Computed values

compound  theory  remark  band offset VBM(film) − VBM(substrate) [eV]  band offset CBM(film) − CBM(substrate) [eV]
P4/nmm LaOCl(001) on P4/nmm CaHBr(001)  r2SCAN+rVV10 with HSE06 band edges  -  -0.482  -0.0339
orthorhombic SiS2(010) on a cubic GaAs(100) substrate  r2SCAN+rVV10 with HSE06 band edges  -  -2.74  -0.166
hexagonal MoS2(0001) on a rhombohedral NaBiO3(0001) substrate  r2SCAN+rVV10 with HSE06 band edges  -  1.61  0.425
monoclinic NdS2(100) on a tetragonal CaHI(001) substrate  r2SCAN+rVV10 with HSE06 band edges  4f levels left out  1.26  -1.64
P-4m2 CdZnTe2(001) [zincblende (100)] on F-43m CdSe(100), fit 3  DFT-HSE06  not checked against measurements  0.81  0.95
tetragonal Ba2OTe(001) on an orthorhombic ScAlO3(100) substrate  r2SCAN+rVV10 with HSE06 band edges  -  2.97  -1.15
loellingite FeAs2(101) on a cubic InP(100) substrate  r2SCAN+rVV10 with HSE06 band edges  -  0.442  0.384
orthorhombic Ag2BaSnSe4(001) on a tetragonal ZnGa2S4(100) substrate  r2SCAN+rVV10 with HSE06 band edges  -  3.11  0.41
cubic GaP(110) on a rhombohedral Ga2O3(01-12) substrate  r2SCAN+rVV10 with HSE06 band edges  -  3.20  0.780
orthorhombic GeS(100) on a hexagonal CuAlO2(10-10) substrate  r2SCAN+rVV10 with HSE06 band edges  -  1.10  -0.71
β-Ba2TiO4(001) on an orthorhombic ZnSb(001) substrate  r2SCAN+rVV10 with HSE06 band edges  -  -2.53  2.57
rhombohedral NaTmS2(10-14) on a tetragonal CuGaS2(110) substrate  r2SCAN+rVV10 with HSE06 band edges  4f levels left out  -1.36  -0.380
trigonal La2O3(0001) on a rhombohedral RbTbS2(0001) substrate  r2SCAN+rVV10 with HSE06 band edges  4f levels left out  -3.10  -0.948
rhombohedral Fe2O3(0001) on a cubic InP(111)B substrate  r2SCAN+rVV10 with HSE06 band edges  -  -1.23  0.83
rhombohedral BaTiO3(11-20) on a hexagonal CaP(10-10) substrate  r2SCAN+rVV10 with HSE06 band edges  -  -2.73  -0.0853
rhombohedral RbDyO2(0001) on a rhombohedral InSe(0001) substrate  r2SCAN+rVV10 with HSE06 band edges  4f levels left out  0.78  4.69